1. La6 P2 Si1 Te3 (C2/m): r2SCAN+rVV10 Vzz(Si) 0.37 ×10²¹ V/m², Si-site field-gradient asymmetry parameter 0.34, Vzz(P) 0.42 ×10²¹ V/m², P-site field-gradient asymmetry parameter 0.54
2. CuCl₂·2H₂O (Pmna): r2SCAN+U+rVV10 Vzz(Cu) -16.7 ×10²¹ V/m², Cu-site field-gradient asymmetry parameter 0.29, abs(CQ) for Cu 88.8 MHz, Cu NQR frequency ν_NQR (highest line) 45.0 MHz, Vzz(O) -16.8 ×10²¹ V/m², O-site field-gradient asymmetry parameter 0.42
3. C₁₄H₂₄Br₃CoN₄ (P1̄): r2SCAN+rVV10 Vzz(Co) 6.20 ×10²¹ V/m², Co-site field-gradient asymmetry parameter 0.81, abs(CQ) for Co 63.0 MHz, Co NQR frequency ν_NQR (highest line) 12.5 MHz
4. Cu2 Ni1 O4 (C2/c): r2SCAN+U Vzz(Ni) -1.02 ×10²¹ V/m², Ni-site field-gradient asymmetry parameter 0.60, abs(CQ) for Ni 3.98 MHz, Ni NQR frequency ν_NQR (highest line) 2.11 MHz
5. NbCoRh (Ima2): DFT (r2SCAN) Vzz(Nb) -3.44 ×10²¹ V/m², Nb-site field-gradient asymmetry parameter 0.08, abs(CQ) for Nb 26.6 MHz, Nb NQR frequency ν_NQR (highest line) 4.44 MHz, Vzz(Co) -2.09 ×10²¹ V/m², Co-site field-gradient asymmetry parameter 0.19
6. CaAl4Te7 (Pmn21): r2SCAN+rVV10 Vzz(Ca) -1.73 ×10²¹ V/m², Ca-site field-gradient asymmetry parameter 0.87, abs(CQ) for Ca 1.70 MHz, Ca NQR frequency ν_NQR (highest line) 0.335 MHz
7. Ga12 Mn1 Y4 (Im3̄m): DFT (r2SCAN) Vzz(Y) 2.61 ×10²¹ V/m², Y-site field-gradient asymmetry parameter 0.00, Vzz(Mn) 0.00 ×10²¹ V/m²
8. Mg4 Rh2 Sr1 (P4₂/mnm): DFT (r2SCAN) Vzz(Sr) 2.91 ×10²¹ V/m², Sr-site field-gradient asymmetry parameter 0.15, abs(CQ) for Sr 21.5 MHz, Sr NQR frequency ν_NQR (highest line) 3.57 MHz, Vzz(Mg) 1.55 ×10²¹ V/m², Mg-site field-gradient asymmetry parameter 0.42
9. Cl5 Pu1 Tl1 (C2/c): r2SCAN+U Vzz(Tl) -3.75 ×10²¹ V/m², Tl-site field-gradient asymmetry parameter 0.44
10. Al2 Hf1 La1 Ni4 (P6̄m2): DFT (r2SCAN) Vzz(La) -17.1 ×10²¹ V/m², La-site field-gradient asymmetry parameter 0.00, abs(CQ) for La 85.1 MHz, La NQR frequency ν_NQR (highest line) 18.2 MHz, Vzz(Hf) -12.3 ×10²¹ V/m², Hf-site field-gradient asymmetry parameter 0.00
11. Cr2 Cs3 H1 O8 (C2/c): DFT (r2SCAN) Vzz(Cr) 2.21 ×10²¹ V/m², Cr-site field-gradient asymmetry parameter 0.03, abs(CQ) for Cr 8.01 MHz, Cr NQR frequency ν_NQR (highest line) 4.00 MHz, Vzz(H) 0.51 ×10²¹ V/m², H-site field-gradient asymmetry parameter 0.23
12. Ag1 Cs2 H6 Ir1 (P3̄m1): DFT (r2SCAN) Vzz(Cs) 8.44 ×10²¹ V/m², Cs-site field-gradient asymmetry parameter 0.00, abs(CQ) for Cs 0.700 MHz, Cs NQR frequency ν_NQR (highest line) 0.150 MHz, Vzz(Ag) -22.9 ×10²¹ V/m², Ag-site field-gradient asymmetry parameter 0.00
13. CeYH2Br4 (P-6m2): r2SCAN+rVV10 Vzz(Y) 4.69 ×10²¹ V/m², Y-site field-gradient asymmetry parameter 0.03
14. B1 Ba1 Li1 S3 (P2₁/c): DFT (r2SCAN) Vzz(Li) -0.044 ×10²¹ V/m², Li-site field-gradient asymmetry parameter 0.36, abs(CQ) for Li 0.042 MHz, Li NQR frequency ν_NQR (highest line) 0.022 MHz, Vzz(Ba) -2.55 ×10²¹ V/m², Ba-site field-gradient asymmetry parameter 0.81
15. Ag1 Cu3 Se3 (R3̄): DFT (r2SCAN) Vzz(Ag) -0.58 ×10²¹ V/m², Ag-site field-gradient asymmetry parameter 0.00, Vzz(Cu) -1.16 ×10²¹ V/m², Cu-site field-gradient asymmetry parameter 0.73, abs(CQ) for Cu 6.17 MHz, Cu NQR frequency ν_NQR (highest line) 3.35 MHz
16. Hg4 I1 (C2/m): r2SCAN+rVV10 Vzz(I) 13.2 ×10²¹ V/m², I-site field-gradient asymmetry parameter 0.39, abs(CQ) for I 220 MHz, I NQR frequency ν_NQR (highest line) 64.0 MHz